First-principles data

SrAgGa (Pnma) / r2SCAN meta-GGA / E_form: -0.4 eV atom⁻¹
Br2Cs (I4/mmm) / r2SCAN+rVV10 / E_form: -1.4 eV atom⁻¹
Rh2Ta (Immm) / DFT (PBEsol) / E_form: -0.4 eV atom⁻¹
Cu4MgSb2 (P4/mmm) / r2SCAN meta-GGA / E_form: 0.1 eV atom⁻¹
Ag2S4TaTl (Ama2) / r2SCAN+rVV10 / E_form: -0.6 eV atom⁻¹
niobium disulfide (P63/mmc) / optB86b-vdW (remark: doubtful: it includes the strain energy of another functional's geometry) / E_form: -1.2 eV atom⁻¹; vs expt.: NbS2 (phase not stated): formation enthalpy -356 kJ/mol (298.15 K)
Al4Ge2Y3 (C2/m) / r2SCAN meta-GGA / E_form: -0.6 eV atom⁻¹
LaSrZn2 (P4/mmm) / r2SCAN meta-GGA / E_form: -0.3 eV atom⁻¹